Simulation summary

Within r2SCAN+rVV10, Y5ZrN6 [C2/m] is found to have a work of adhesion to Cu(001) by r2SCAN+rVV10 of 1.96 J/m².